r2SCAN+rVV10 predicts that Ca3Fe2O4Cl2 (I4/mmm) (remark: another spin order may be lower) has a total spin moment of 7.43 μB/formula unit.

r2SCAN+rVV10 gives Rb3Li3Zn3TeS5 (Imm2) a net moment of 0.00 μB/formula unit.

r2SCAN predicts that Ag2BeSnS4 (I-4) has a magnetic moment of 0.00 μB/formula unit.

LAK gives Co2CuAl2 (R3m) (remark: another spin order may be lower) a total spin moment of 3.59 μB/formula unit.

r2SCAN+U predicts that PbLa2MnO6 (Fm-3m) has a total spin moment of 0.00 μB/formula unit.

r2SCAN gives BaSc2Te4 (Cmcm) a total magnetic moment of 0.00 μB per formula unit.

r2SCAN predicts that ScTi2B2N2 (P-3m1) has a net moment per formula unit of 0.00 μB.

rev-vdW-DF2 gives V3Ti2Se7Te3 (P3m1) (remark: another spin order may be lower) a total magnetic moment of 2.62 μB/formula unit.

HSE06 gives PtCoZnGa (F-43m) (remark: not the ground state) a magnetic moment of 1.68 μB/formula unit.

r2SCAN+rVV10 predicts that CsCl-type CaHg (Pm-3m) has a magnetic moment of 0.00 μB/formula unit.

r2SCAN predicts that Ba2SiH6 (P3m1) has a magnetic moment per formula unit of 0.00 μB.

r2SCAN gives KPdNb7O19 (Pc) a net magnetic moment of 0.00 μB/formula unit.

r2SCAN predicts that MnSn2O6 (P42/mnm) (remark: the magnetic order is undecided) has a net magnetisation of 3.00 μB per formula unit.

r2SCAN+rVV10 gives NaLiSn2N2 (Pmn21) a total magnetic moment of 0.00 μB/formula unit.

r2SCAN predicts that TiNb5Co6 (Immm) has a net moment per formula unit of 10.60 μB.

r2SCAN predicts that CaNd3Te4 (Cmmm) (remark: 4f moments left out) has a total magnetic moment of 0.00 μB per formula unit.

PBEsol predicts that V2Mo3H (I-4m2) has a magnetic moment per formula unit of 0.00 μB.

HSE06 predicts that LaTaO4 (C2/c) has a total spin moment per formula unit of 0.00 μB.

r2SCAN predicts that Hf3PtN (Cmcm) has a magnetic moment of 0.00 μB/formula unit.

vdW-DF-cx predicts that CuSnF6 (P-1) (remark: other calculations of this phase find no net moment) has a magnetic moment of 1.00 μB/formula unit.

r2SCAN predicts that BiAlTeO6 (P-31c) has a magnetic moment of 0.00 μB per formula unit.

HSEsol predicts that WICl3 (Cmmm) has a total magnetic moment of 0.00 μB per formula unit.

r2SCAN predicts that CsCo2As2 (Amm2) has a total magnetic moment per formula unit of 0.00 μB.

PBEsol predicts that CoNiCu2 (P4mm) (remark: another spin order may be lower) has a net magnetic moment of 2.06 μB/formula unit.